tetragonal barium metatitanate (P4mm, No. 99) was studied in HSE06 hybrid DFT, where its cell volume V (Z = 1) equals 64.50 Å³. Within r2SCAN+D3(BJ), Sn₂NbS₆ (R3̄, No. 148) is found to have a cell volume V (hexagonal axes, 27 atoms) of 607.5 Å³ and a volume per atom of 22.50 Å³. Within r2SCAN+U, Ca5Mn4O9 (Cm) is found to have a unit-cell volume (Z = 2) of 448.2 Å³. Within DFT (PBEsol), PdIr (P4/mmm, No. 123) is found to have a unit-cell volume of 28.45 Å³, a number of atoms in the cell of 2 and a volume per atom of 14.23 Å³. Within PET-OMat-S (machine-learned potential), gallium sesquiselenide (P6₁, No. 169) is found to have a unit cell volume (Z = 6) of 791.1 Å³. CoAuO₂ (R3̄m, No. 166) was studied in BLYP, where its conventional cell volume (hexagonal axes, 12 atoms) equals 142.6 Å³. In₃Lu₂P₅ (R3m, No. 160) was studied in r2SCAN+rVV10, where its unit-cell volume (hexagonal axes, Z = 3) equals 714.6 Å³. CoTi₄ (I4/m, No. 87) was studied in MACE-MPA-0 (machine-learned potential), where its cell volume V (Z = 2) equals 152.7 Å³. K2NaBi (P63/mmc) was studied in r2SCAN+D3(BJ)-ATM, where its cell volume (8 atoms) equals 307.9 Å³. Within r2SCAN meta-GGA, NiZr₆Sb₂ (P6̄2m, No. 189) is found to have a volume of the conventional unit cell of 192.2 Å³ and a number of atoms in the cell of 9. Within r2SCAN+rVV10, Ti₂TlSbO₆ (R3, No. 146) is found to have a unit-cell volume (hexagonal axes, Z = 3) of 471.0 Å³. Within r2SCAN+rVV10, Ir₂Si₃Te₃ (R3̄, No. 148) is found to have a unit cell volume (hexagonal axes) of 2064 Å³ and a number of formula units Z of 12. strontium trisulfide (P4̄2₁m, No. 113) was studied in r2SCAN meta-GGA, where its volume of the conventional unit cell equals 180.6 Å³ and its number of formula units Z equals 2. RuNdCa₂O₆ (Pc, No. 7) was studied in r2SCAN+rVV10, where its unit-cell volume (Z = 2) equals 257.6 Å³. Within HISS, NiMo₃ (Pm3̄n, No. 223) is found to have a volume of the conventional unit cell of 111.8 Å³ and a number of formula units Z of 2. Al₃Ga₂Sb₅ (Imm2, No. 44) was studied in DFT (PBEsol), where its volume of the conventional unit cell equals 580.7 Å³ and its number of atoms in the cell equals 20. La₃SbO (Pm3̄m, No. 221) was studied in r2SCAN+rVV10, where its cell volume V equals 125.5 Å³, its number of formula units Z equals 1 and its volume per atom equals 25.11 Å³. Within DFT (PBE), Ru₂LaKO₆ (P4/mmm, No. 123) (remark: doubtful) is found to have a unit-cell volume of 124.7 Å³, a number of formula units Z of 1 and a volume per atom of 12.47 Å³. Within r2SCAN meta-GGA, TcMoHf (Imma, No. 74) is found to have a cell volume (Z = 4) of 208.0 Å³. CaSrNCl (R3m, No. 160) was studied in DFT (PBE), where its volume of the conventional unit cell (hexagonal axes) equals 256.1 Å³, its number of formula units Z equals 3 and its volume per atom equals 21.34 Å³. K₃SeH (Pm3̄m, No. 221) was studied in DFT (PBEsol), where its volume of the unit cell equals 132.2 Å³, its number of formula units Z equals 1 and its volume per atom equals 26.44 Å³. Within r2SCANh, CdMg₂As₂ (Pmma, No. 51) is found to have a unit cell volume of 242.6 Å³ and a number of formula units Z of 2. AgTlS (P4/nmm, No. 129) was studied in r2SCAN+rVV10, where its unit-cell volume equals 138.7 Å³, its number of formula units Z equals 2 and its volume per atom equals 23.11 Å³. Within DFT (PBEsol), Sn₃Pd (Pmmn, No. 59) is found to have a unit cell volume (8 atoms) of 181.6 Å³ and a volume per atom of 22.70 Å³. Within DFT (PBEsol), MgAgCaSi₂ (I4̄m2, No. 119) is found to have a cell volume (10 atoms) of 193.5 Å³. Within r2SCAN meta-GGA, VAuS₂ (P6₃/mmc, No. 194) is found to have a unit cell volume of 137.4 Å³ and a number of formula units Z of 2. Within r2SCAN+rVV10, CsNaLi6Si8O20 (C2/m) is found to have a conventional cell volume of 1866 Å³ and a number of atoms in the cell of 144. AlNb₂ (I4/mmm, No. 139) was studied in DFT-LDA, where its unit cell volume (6 atoms) equals 100.4 Å³ and its volume per atom equals 16.74 Å³. CrMgRbBr₆ (P312, No. 149) was studied in PET-OMat-S (machine-learned potential), where its unit cell volume equals 311.8 Å³ and its number of formula units Z equals 1. Within r2SCAN meta-GGA, InBeCuS₃ (Cc, No. 9) is found to have a volume of the conventional unit cell of 447.6 Å³ and a number of atoms in the cell of 24. Within DFT (PBE), aluminium nitride (Fm3̄m, No. 225) is found to have a unit-cell volume of 67.29 Å³ and a number of atoms in the cell of 8. B3 beryllium selenide was studied in DFT-LDA, where its volume of the conventional unit cell equals 131.8 Å³, its number of atoms in the cell equals 8 and its volume per atom equals 16.48 Å³.